Computed values

Crystal; Symmetry; Functional; Result
Cs2FeVS4; No. 70; r2SCAN+rVV10; "mean Cs Bader volume 37.7 Å^3; mean Fe Bader volume 12.6 Å^3; mean V Bader volume 10.1 Å^3; mean S Bader volume 33.4 Å^3"
Ti3IrN; Imma; r2SCAN; "mean Ti Bader volume 9.5 Å^3; mean Ir Bader volume 28.2 Å^3; mean N Bader volume 11.2 Å^3"
La2Ni3IrGe4; No. 115; r2SCAN; "mean La Bader volume 20.3 Å^3; mean Ni Bader volume 14.4 Å^3; mean Ir Bader volume 21.8 Å^3; mean Ge Bader volume 17.1 Å^3"
HfZr2C3; No. 164; r2SCAN; "mean Hf Bader volume 11.3 Å^3; mean Zr Bader volume 11.4 Å^3; mean C Bader volume 14.4 Å^3"